First-principles data

| Formula | Symmetry | Functional | N(E_F) [per eV per atom] |
|---|---|---|---|
| monoclinic C₃P₂Sc₈ | #12 | r²SCAN | 0.58 |
| ScMg2Zr | P4mm | r²SCAN | 0.39 |
| hexagonal BaLa₃Se₄ | #194 | r2SCAN+rVV10 | 0.54 |
| rhombohedral IrLa₂Ni₃ | #166 | r²SCAN | 0.71 |